First-principles data

SrAu₂Ge in Cmcm by r2SCAN → σ_abs/V for a small spherical nanoparticle in water at λ = 400–700 nm 14 μm²/μm³, σ_abs/V for a small spherical nanoparticle in water at λ = 700–1350 nm 5.9 μm²/μm³
Mg₅Rh₃ in Cmmm by r2SCAN → computed VBM–CBM gap 0.00 eV
Zn6S4SeTe in Cm, neutral Te-on-Zn antisite (site 4 of 6), 36-atom cell by HSE06 → computed widest DOS gap near the Fermi level EF 1.218 eV, computed energy gap between occupied and unoccupied states 1.218 eV
Co₂TaS₃ in P2₁/m by r2SCAN+rVV10 → ΔHf -0.65 eV/atom
LaScAl₂O₆ in P3̄m1, uniaxial [112̄0] strain of +0.5% by PBEsol → median optical transition energy 8.712 eV, strain energy per atom 0.097 meV/atom, uniaxial stress σ (positive in tension) 0.621 GPa
C₁₃H₁₅N₃O₂ in P1̄ by r2SCAN+rVV10 → N 2p PDOS per atom integrated over occupied states 3.5, mean energy of the filled nitrogen 2p states measured from the valence band edge -5.13 eV
Ba₄O₃ in P4̄3m, electrons in the conduction band by r2SCAN+SOC (remark: The undoped crystal's own electrons and holes change the coefficient by 10 μV/K or more up to 10¹⁸ per cm³ at 300 K, up to 10¹⁹ at 600 K and up to 10²⁰ at 900 K, and the second set's often at heavier doping and lower temperature too. Those values hang on the gap, and on giving electrons and holes the same relaxation time. r2SCAN usually makes a gap too narrow. HSE06 gives these bands a gap of 0.46 eV) → Seebeck coefficient at 600 K and a carrier concentration of 1e+18 cm⁻³ -94 uV/K, Seebeck coefficient at 600 K and a carrier concentration of 1e+19 cm⁻³ -261 uV/K, Seebeck coefficient at 600 K and a carrier concentration of 1e+20 cm⁻³ -250 uV/K, Seebeck coefficient at 600 K and a carrier concentration of 1e+21 cm⁻³ -78 uV/K
Pt₂Ge in P4/nmm by r2SCAN → unscreened free-carrier plasma energy ħω_p 3.33 eV, smallest principal value of unscreened ħω_p 2.64 eV, energy of the lowest plasmon mode 16.25 eV, plasmonic quality factor −ε1/ε2 at 633 nm 0.13, solar absorptance of an opaque sample 42 %, T_lum (film thickness 10 nm) 25 %
h-BN-type magnesium oxide by r2SCAN → effective hole mass parallel to the ab plane 2.2 m0, hole mass parallel to the c-axis 0.53 m0
LiNbO3-type lithium tantalate, neutral tantalum vacancy, tantalum-rich environment by r2SCAN → E_f 15.31 eV
Cs₂NiO₂ in I4/mmm by r2SCAN+U+rVV10 → mn* parallel to the (001) plane 35 m0
C2H6ClCuN7 in P21/c by r2SCAN+rVV10 shifted to the HSE06 gap → long-wavelength index of refraction 1.85, high-frequency dielectric constant ε∞ 3.44, refractive index at a wavelength of 589 nm 1.92, long-wavelength refractive-index anisotropy 0.502, birefringence value (Δn) at λ = 589 nm 0.572, direct absorption onset at α = 1 μm⁻¹ 2.80 eV